r2SCAN+rVV10 with HSE06 band edges predicts that Mo on W's site in 2H-WS2 [P63/mmc] (in the growth that favours it most) has a defect formation energy with EF halfway between the VBM and CBM of -0.05 eV. r2SCAN with HSE06 band edges gives N on the Al site in 2H-AlN (under the most favorable growth conditions for the defect) (remark: further charges may be stable) a defect formation energy with EF halfway between the VBM and CBM of 9.41 eV. r2SCAN+rVV10 with HSE06 band edges gives a Cl atom occupying a S lattice site in orthorhombic Sc2TeS2 [Immm] (under the most favorable growth conditions for the defect) (remark: further charges may be stable) a defect formation energy with EF halfway between the VBM and CBM of 0.22 eV. r2SCAN with HSE06 band edges gives La on Sr's site in SrZnAsF [P4/nmm] (in the growth that favours it most) (remark: further charges may be stable) a defect formation energy with EF halfway between the VBM and CBM of 0.06 eV.